DFT results

| Compound | Space group | Case | Functional | Remark | Result | experiment |
|---|---|---|---|---|---|---|
| Ti/InGaP$_{2}$(110) | - | - | r2SCAN with HSE06 band edges | this method failed a lab check: a barrier's change between two contacts on one III–V crystal; this method failed a lab check: a barrier's change between two nitrides or other such compounds on Si or Ge | Schottky barrier to the conduction band 0.859 eV; Schottky barrier to the valence band 0.874 eV | - |
| AuO$_{4}$Sb | #15 | 121Sb Mössbauer spectroscopy | r²SCAN | - | Sb isomer shift relative to InSb 5.60 mm/s; Sb quadrupole coupling constant 10.76 mm/s; EFG V$_{zz}$ (Sb) -24.5 ×10²¹ V/m²; EFG asymmetry (Sb) 0.25 | - |
| BaFeLaO$_{4}$ | #62 | - | r²SCAN | - | antiferromagnetic transition temperature 93 K; mean-field ordering temperature 300 K; θ$_{CW}$ -314 K; width of the magnon spectrum 32 meV; speed of the fastest magnons 14 km s⁻¹; minimum spin-wave velocity 4.6 km s⁻¹ | BaFeLaO4 (K2NiF4 type, I4/mmm): Néel temperature = 341 K |
| CaFeMgNaO$_{12}$Si$_{4}$ | #5 | - | r2SCAN+U shifted to the HSE06 gap | - | principal index of refraction at λ = 589 nm with vibration direction 19° from c 1.70; index of refraction along b at a wavelength of 589 nm 1.72; refractive index n at 36° from [100] (λ = 589 nm) 1.74 | - |
| LiHf2N3 | Cmcm | - | r²SCAN | - | mean atomic volume 13.4 Å3/atom | - |
| ZnGaAl2 | P63/mmc | - | r²SCAN | - | EFG V$_{zz}$ (Zn) -2.61 ×10²¹ V/m²; EFG asymmetry (Zn) 0.00; magnitude of C$_{Q}$(Zn) 7.71 MHz; highest NQR transition frequency for Zn 2.31 MHz; EFG V$_{zz}$ (Ga) -3.62 ×10²¹ V/m²; EFG asymmetry (Ga) 0.00 | - |
| LiLa4NiO8 | Cmmm | - | r2SCAN+U shifted to the HSE06 gap | - | optical absorption edge at 1 μm⁻¹ (direct transitions only) 3.76 eV; theoretical optical absorption onset relative to E$_{g}$ 0.12 eV; optical absorption edge at 10 μm⁻¹ (direct transitions only) 4.05 eV; 589 nm absorption coefficient due to k-conserving transitions 0.00 per μm; ideal solar cell efficiency for a 0.5 μm thick absorber with direct absorption only 0.4 % | - |
| FeGeOTe | #57 | - | r2SCAN+rVV10 | - | mean atomic volume 18.4 Å3/atom | - |
| Heusler Pd$_{2}$SnTi | #225 | - | PET-OMat-S (machine-learned potential) | without LO-TO splitting | top zone-centre optical mode 172 cm⁻¹ | - |
| chromium tritelluride | #14 | - | r2SCAN+rVV10 | - | nearest-neighbour Cr–Te distance 2.72 Å | - |
| lithium aluminum disulfide | #166 | - | r2SCAN+rVV10, without spin-orbit coupling, over all directions | - | conduction-band effective mass 0.51 m_e | - |
| Ag$_{2}$AlInO$_{4}$ | #10 | - | SevenNet-0 (machine-learned potential) | - | mean atomic volume 13.4 Å3/atom | - |
| AlBiInP | #156 | - | GGA-PBEsol | without LO-TO splitting | top zone-centre optical mode 398 cm⁻¹ | - |
| BrNpO$_{2}$ | #11 | - | r2SCAN+rVV10 shifted to the HSE06 gap | - | n$_{∞}$ 2.29; high-frequency dielectric constant 5.24; optical constant n at 589 nm 2.48; long-wavelength birefringence 0.158; birefringence Δn at 589 nm 0.243; optical absorption edge at 1 μm⁻¹ (direct transitions only) 2.55 eV | - |
| ordered RhIn$_{0.25}$Al$_{0.75}$ | #123 | biaxial ε$_{∥}$ = -1%, (001) plane | GGA-PBEsol | - | DOS within ~0.2 eV of E$_{F}$ 0.301 states/eV per atom; E$_{strained}$ − E$_{unstrained}$ 0.882 meV/atom; avg. in-plane stress (+ = tension) -1.644 GPa | - |
| RhTi$_{3}$ | #223 | - | r²SCAN | - | EFG V$_{zz}$ (Ti) 5.55 ×10²¹ V/m²; EFG asymmetry (Ti) 0.03; magnitude of C$_{Q}$(Ti) 33.1 MHz; highest NQR transition frequency for Ti 7.10 MHz; EFG V$_{zz}$ (Rh) -0.38 ×10²¹ V/m²; EFG asymmetry (Rh) 0.60 | - |
| Cl$_{5}$LiTl$_{2}$Zn | #36 | - | r2SCAN+rVV10 | - | ⟨V$_{Bader}$⟩(Li) 3.8 Å3; ⟨V$_{Bader}$⟩(Tl) 29.3 Å3; ⟨V$_{Bader}$⟩(Zn) 12.2 Å3; ⟨V$_{Bader}$⟩(Cl) 30.6 Å3 | - |
| Fe$_{6}$Sc$_{12}$Zn | #204 | - | r²SCAN | - | mean atomic volume 19.4 Å3/atom | - |
| B$_{3}$Be$_{3}$F$_{4}$NaO$_{9}$Sr$_{3}$ | #160 | - | r²SCAN | signs depend on the cell's orientation | clamped-ion electro-optic coefficient r$_{22}$ -0.73 pm/V; clamped-ion electro-optic coefficient r$_{33}$ -0.32 pm/V; clamped-ion electro-optic coefficient r$_{13}$ 0.01 pm/V; clamped-ion electro-optic coefficient r$_{51}$ 0.01 pm/V | - |
| CdI2-type nickel dioxide | - | - | rev-vdW-DF2 | - | theoretical lowest direct bandgap 0.960 eV | - |
| BCrW | #62 | - | r²SCAN | - | B$_{0}$ 336 GPa | - |
| AcCeO$_{2}$Sb | #107 | - | r²SCAN | - | density of states at the Fermi level with spin-orbit coupling 0.47 per eV per atom | - |
| Ag$_{2}$Ca$_{3}$In | #65 | - | r²SCAN | - | nearest-neighbour Ca–Ag distance 3.15 Å; nearest-neighbour Ca–In distance 3.25 Å | - |
| AgInIrMg | #216 | neutral Ag on the Ir site, relative to the pure elements, supercell of 32 atoms | HSE | doubtful: it includes the strain energy of another functional's geometry | E$_{form}$ 0.31 eV | - |
| Co$_{3}$Ga$_{4}$Li | #229 | - | r²SCAN | - | crystallographic density D$_{x}$ 8.04 g/cc; E$_{hull}$ (compound itself excluded from the hull) 60 meV/atom; cohesive energy per atom 3.57 eV per atom; DOS at E$_{F}$ 0.35 per eV per atom | - |
| Ag$_{2}$Ga$_{3}$Sn | #63 | - | r²SCAN | - | interband ε$_{2}$ at 0.5 eV 172; interband ε$_{2}$ at 0.75 eV 122; interband ε$_{2}$ at 1 eV 84; interband ε$_{2}$ at 1.25 eV 58; interband ε$_{2}$ at 1.5 eV 40; interband ε$_{2}$ at 2 eV 25 | - |
| Cl$_{9}$Nb$_{3}$Tl$_{2}$ | #12 | - | r2SCAN+rVV10 | - | mean atomic volume 25.0 Å3/atom | - |
| BaBr$_{6}$Ge$_{2}$ | #12 | - | r2SCAN+rVV10 | - | magnitude of C$_{Q}$(Ge) 29.6 MHz; highest NQR transition frequency for Ge 4.93 MHz | - |
| interface of Si$_{1-x}$Ge$_{x}$ (x = 0.34375) with Si$_{1-x}$Ge$_{x}$ (x = 0.53125) on Si(001) | - | - | HSE06 + spin-orbit coupling | - | conduction band offset (Si$_{0.46875}$Ge$_{0.53125}$ relative to Si$_{0.65625}$Ge$_{0.34375}$) 0.074 eV; valence band offset (Si$_{0.65625}$Ge$_{0.34375}$ relative to Si$_{0.46875}$Ge$_{0.53125}$) -0.192 eV; theoretical band gap of Si$_{0.65625}$Ge$_{0.34375}$ 0.875 eV; theoretical band gap of Si$_{0.46875}$Ge$_{0.53125}$ 0.758 eV | - |
| AuBa$_{4}$Pt$_{3}$ | #25 | - | r²SCAN | - | barium 5d density of states at the Fermi energy per eV per barium atom 0.33; platinum 5d density of states at the Fermi energy per eV per platinum atom 0.062; gold 5d density of states at the Fermi energy per eV per gold atom 0.023 | - |
| GeS$_{5}$Sc$_{6}$ (010) surface | #12 | top layer Sc$_{2}$S$_{2}$, then Sc$_{2}$GeS | r²SCAN | - | isotropic surface stress f (tensile positive) 1.0 N/m | - |
| C$_{7}$H$_{11}$NO$_{8}$Sr | #2 | - | r2SCAN+rVV10 | - | elastic stiffness C44 6.8 GPa; elastic stiffness C55 33.2 GPa; elastic stiffness C66 14.2 GPa; elastic stiffness C14 2.1 GPa; elastic stiffness C15 -3.5 GPa; elastic stiffness C16 12.1 GPa | - |